DFT results

Sr2CoTeO6 (space group P-1, triclinic) by r²SCAN+U and HSE06 → ε_inf 3.80, vibrational part of the static dielectric constant 11.4, refractive index (RI) 1.95, birefringence 0.014, below-gap reflectance 0.104, clamped-ion polarisability 14.5 Å³ per formula unit
MgZnO2 (space group Pmc21, orthorhombic) by HSE06 hybrid DFT → ε_inf 3.17, refractive index (RI) 1.78, birefringence 0.024, below-gap reflectance 0.079, clamped-ion polarisability 4.73 Å³ per formula unit
Pr2SiO4(CN2) (space group P-1) by HSE06 hybrid DFT → ε_inf 3.60, refractive index (RI) 1.90, birefringence 0.259, below-gap reflectance 0.096, clamped-ion polarisability 15.1 Å³ per formula unit
ZnAlPSe (space group R3m, rhombohedral) by HSE06 hybrid DFT → ε_inf 6.62, refractive index (RI) 2.57, birefringence 0.027, below-gap reflectance 0.194, clamped-ion polarisability 13.4 Å³ per formula unit
Al2Ge2O7 (space group C2/c) by HSE06 hybrid DFT → ε_inf 2.88, refractive index (RI) 1.70, birefringence 0.021, below-gap reflectance 0.067, clamped-ion polarisability 11.6 Å³ per formula unit
V2Fe3Ge2 (space group R3m, rhombohedral) by r2SCAN meta-GGA → ε_inf 33.3, vibrational part of the static dielectric constant 40.9, refractive index (RI) 5.77, birefringence 0.159, below-gap reflectance 0.497, clamped-ion polarisability 18.8 Å³ per formula unit
FeAlF6 (space group R-3) by HSE06 hybrid DFT → ε_inf 2.20, refractive index (RI) 1.48, birefringence 0.009, below-gap reflectance 0.038, clamped-ion polarisability 6.36 Å³ per formula unit
β-MnTe2O5 by HSE06 hybrid DFT → ε_inf 4.11, refractive index (RI) 2.03, birefringence 0.064, below-gap reflectance 0.115, clamped-ion polarisability 15.1 Å³ per formula unit
YS2 (space group P21/c) by HSE06 hybrid DFT → ε_inf 7.92, refractive index (RI) 2.81, birefringence 0.405, below-gap reflectance 0.226, clamped-ion polarisability 10.1 Å³ per formula unit
FeIn2O4 (space group I41/amd, tetragonal) by r²SCAN+U and PBEsol+U → ε_inf 4.83, vibrational part of the static dielectric constant 10.1, refractive index (RI) 2.20, birefringence 0.055, below-gap reflectance 0.140, clamped-ion polarisability 12.2 Å³ per formula unit
BaSrMgAs2 (space group Cmc21, orthorhombic) by r²SCAN and r²SCAN+rVV10 → ε_inf 7.75, vibrational part of the static dielectric constant 7.14, refractive index (RI) 2.78, birefringence 0.017, below-gap reflectance 0.222, clamped-ion polarisability 24.9 Å³ per formula unit
Sr2MgUO6 (space group P21/c) by HSE06 hybrid DFT → ε_inf 3.65, refractive index (RI) 1.91, birefringence 0.016, below-gap reflectance 0.098, clamped-ion polarisability 15.5 Å³ per formula unit
GaCrWO6 (space group P42nm) by HSE06 hybrid DFT → ε_inf 5.18, refractive index (RI) 2.28, birefringence 0.125, below-gap reflectance 0.152, clamped-ion polarisability 13.0 Å³ per formula unit
K4CdV5O15Cl (space group P4, tetragonal) by r2SCAN meta-GGA → ε_inf 3.31, vibrational part of the static dielectric constant 11.7, refractive index (RI) 1.82, birefringence 0.221, below-gap reflectance 0.085, clamped-ion polarisability 45.8 Å³ per formula unit
MnHf(SO4)3 (space group R3c) by r²SCAN+U and HSE06 → ε_inf 2.46, vibrational part of the static dielectric constant 4.55, refractive index (RI) 1.57, birefringence 0.002, below-gap reflectance 0.049, clamped-ion polarisability 20.2 Å³ per formula unit
Bi2In4S9 (space group P-3c1, trigonal) by HSE06 hybrid DFT → ε_inf 8.71, refractive index (RI) 2.95, birefringence 0.051, below-gap reflectance 0.244, clamped-ion polarisability 62.0 Å³ per formula unit